Simulation summary

formula; space group; system; experiment; method; remark; result
cubic lead fluoride; -; pressure: 10 GPa; PbF2 (cubic, Fm-3m) at ambient pressure: bulk modulus 63 GPa (296 K, adiabatic); PET-OMAD-S (machine-learned potential); -; incompressibility 120 GPa
hafnium vanadium nitride Hf3VN4; P4/mmm, no. 123; -; -; DFT-r2SCAN; doubtful; maximum atom-resolved spin moment 2.054 Bohr magnetons
Pb2CuO3; Ibam; -; -; r2SCAN+rVV10; -; "calculated density 8.19 g/cm^3; cohesive energy Ec 4.18 eV/atom"
(110)-oriented tetragonal tin monophosphide surface; -; -; -; DFT-r2SCAN; -; surface energy per unit area 0.50 J m-2
CsCl-type cesium bromide; Pm-3m, no. 221; -; shear modulus 8.8 GPa (cubic, polycrystal, 293 K), Young's modulus 22.39 GPa (CsCl structure, polycrystal, 298 K, Voigt-Reuss-Hill average of single-crystal constants, from single-crystal elastic constants), C11 30.91 GPa (single crystal, 300 K), C12 7.8 GPa (single crystal, 298 K, adiabatic), C44 7.6 GPa (300 K), Poisson's ratio 0.259 (polycrystal, 300 K, Hill average computed from single-crystal elastic constants); PET-OMAD-S (machine-learned potential); -; "G_VRH 9.07 GPa; VRH-averaged elastic modulus E 22.75 GPa; elastic stiffness constant C11 30.14 GPa; elastic stiffness constant C12 8.05 GPa; elastic stiffness constant C44 7.95 GPa; Hill-averaged Poisson ratio 0.254"
delta-Pd2Al3; -; -; -; DFT-PBEsol; -; ρλ along the c-axis 17.90 10⁻¹⁶ Ω m²
iron aluminum chromium oxide Fe4Al3CrO12; R3, no. 146; -; -; r2SCAN+U; -; "shear modulus μ 114 GPa; E 293 GPa"
Nd3Cu3Bi4 intermetallic; I-43d, no. 220; -; -; DFT-PBE; -; "calculated density 9.68 g/cm^3; ΔE vs. competing phases -7 meV per atom"
YGaN2; P3m1; -; -; DFT (LDA); -; CBM effective mass 0.15 m₀
W2TeSeS2; Pmn2_1, no. 31; -; -; vdW-DF3-opt2; -; E_exfol 26.8 meV Å⁻²
MgZnO2; P-4m2; -; -; DFT-PBEsol; -; Debye temperature from elastic constants 461.1 K
CdHg2STe2; P3m1, no. 156; -; -; DFT (LDA); -; "G_VRH 14.19 GPa; VRH-averaged elastic modulus E 38.86 GPa; elastic stiffness constant C11 72.91 GPa; elastic stiffness constant C12 39.06 GPa; elastic stiffness constant C13 35.24 GPa; elastic stiffness constant C33 81.21 GPa"
eta-Ta2N3; -; -; -; DFT-r2SCAN; -; formation energy from the elements -1.24 eV/atom
cobalt germanide Co3Ge2; C2/m, no. 12; -; -; DFT-r2SCAN; -; volume 12.7 Å^3/atom
Ca3PN; R-3c; -; -; GW (G₀W₀@r2SCAN); -; calculated energy gap 2.28 eV
SnSb (tin antimonide); P-3m1, no. 164; -; -; r2SCAN+rVV10; -; magnetization M 0.00 Bohr magnetons per atom